First-principles data

## HgGeSb$_2$ (space group I$\bar{4}$2d)
r2SCAN+rVV10 results
shear modulus: 23.5 GPa
Young's modulus: 61.1 GPa
Poisson ratio: 0.30
density: 6.92 g/cm³
hydrostatic bulk modulus: 50.4 GPa
universal anisotropy index: 0.70

## Lu$_8$Te (space group P$\bar{6}$2m)
r²SCAN results
shear modulus: 39.3 GPa
Young's modulus: 94.2 GPa
Poisson ratio: 0.20
density: 9.92 g/cm³
hydrostatic bulk modulus: 52.2 GPa
universal anisotropy index: 0.06